formula  symmetry  functional  remark  result
FeCs$_{2}$Cl$_{6}$  I4/mmm  r2SCAN+rVV10  -  cell volume V (Z = 2) 507.8 Å³; volume per atom 28.21 Å³
Sn$_{2}$InAg$_{7}$  C2/m  HSE06  -  unit-cell volume 390.0 Å³; number of atoms in the cell 20
Sn$_{4}$PbCa$_{7}$Se$_{16}$  C2/m  HSEsol  -  unit cell volume 1590 Å³; number of atoms in the cell 56
Al$_{3}$CuPt$_{2}$Y$_{3}$  P$\bar{6}$2m  MACE-MPA-0 (machine-learned potential)  -  conventional cell volume (9 atoms) 179.4 Å³
Ag$_{3}$K$_{3}$AsP  R3m  PET-MAD-S 1.6 (machine-learned potential)  -  unit cell volume (hexagonal axes, 24 atoms) 650.5 Å³
La2RuAlO6  P4/mmm  PBEsol  -  unit-cell volume 114.4 Å³; number of formula units Z 1
Sn$_{3}$In$_{5}$Ni$_{4}$  P$\bar{4}$3m  SCAN  -  conventional cell volume 230.5 Å³; number of atoms in the cell 12; volume per atom 19.21 Å³
B$_{3}$P$_{2}$Sb  P3m1  AM05  -  conventional cell volume 82.90 Å³; number of formula units Z 1
L10 AuAg  P4/mmm  PBE  -  volume of the conventional unit cell (2 atoms) 35.58 Å³
Pt$_{4}$HgS$_{5}$  I$\bar{4}$m2  r2SCAN  -  volume of the unit cell 397.4 Å³; number of atoms in the cell 20
GaCr$_{3}$P  Pm$\bar{3}$m  SCAN  doubtful  unit cell volume (Z = 1) 81.69 Å³
BiTaLi$_{2}$Se$_{6}$  R$\bar{3}$  r2SCAN  -  cell volume V (hexagonal axes) 711.3 Å³; number of atoms in the cell 30; volume per atom 23.71 Å³
Ge$_{2}$Sn$_{3}$Si$_{2}$C  Amm2  LDA  -  unit-cell volume 351.9 Å³; number of formula units Z 2
tetragonal Fe3B  I-4  r2SCAN  -  conventional cell volume 316.2 Å³; number of atoms in the cell 32
beta-CoAl  -  PBEsol  -  unit cell volume 22.66 Å³; number of formula units Z 1
TaPa$_{2}$Na$_{3}$N$_{6}$  C2/m  r2SCAN  -  unit cell volume 342.5 Å³; number of formula units Z 2
Nb$_{5}$O$_{2}$  I4/mmm  r2SCAN+D3(BJ)  -  unit cell volume 193.7 Å³; number of atoms in the cell 14; volume per atom 13.83 Å³
MgPtLa$_{2}$N  P4/mmm  MS-B86bl  -  unit cell volume 107.2 Å³; number of formula units Z 1
Hf3Ir3Ge2Sb  P-62m  r2SCAN  -  conventional cell volume (9 atoms) 155.7 Å³
Mo$_{16}$SnMg$_{7}$O$_{32}$  I$\bar{4}$2m  r2SCAN+U  -  unit cell volume 1379 Å³; number of atoms in the cell 112
Bi$_{2}$TeS$_{2}$  R$\bar{3}$m  r2SCAN+rVV10  -  unit-cell volume (hexagonal axes, Z = 3) 433.9 Å³
Cu$_{4}$Sr$_{3}$BaSb$_{4}$  C2/m  r2SCAN  -  conventional cell volume 645.7 Å³; number of formula units Z 2
Sn$_{2}$Zr$_{3}$S$_{5}$Se$_{5}$  P3m1  r2SCAN+rVV10  -  volume of the conventional unit cell (15 atoms) 365.7 Å³
tetragonal barium magnesium disilicate  -  r2SCAN  -  volume of the conventional unit cell 366.0 Å³; number of formula units Z 2
Ta$_{2}$W  I4/mmm  PBE  -  cell volume V 104.2 Å³; number of formula units Z 2
MoHfO$_{4}$  P2$_{1}$/c  r2SCAN+U  -  unit cell volume (Z = 4) 286.8 Å³
Ge$_{2}$Si$_{3}$C$_{3}$Sn$_{2}$  R3m  rev-vdW-DF2  -  volume of the conventional unit cell (hexagonal axes, Z = 3) 502.0 Å³
GaAl$_{3}$Ca$_{2}$B$_{4}$O$_{14}$  R3  PBEsol  -  volume of the conventional unit cell (hexagonal axes) 952.4 Å³; number of formula units Z 3
rhombohedral Al4C3  R-3m  SCAN  -  unit cell volume (hexagonal axes) 238.7 Å³; number of atoms in the cell 21
Al$_{2}$Ru$_{4}$NbTi  R$\bar{3}$m  SevenNet-l3i5 (machine-learned potential)  -  unit cell volume (hexagonal axes) 349.6 Å³; number of atoms in the cell 24
PdCs$_{2}$As$_{2}$  Cmcm  PBE  -  cell volume 680.0 Å³; number of atoms in the cell 20; volume per atom 34.00 Å³
SrPbCu2Sb2  P-3m1  BEEF-vdW  -  cell volume 159.1 Å³; number of formula units Z 1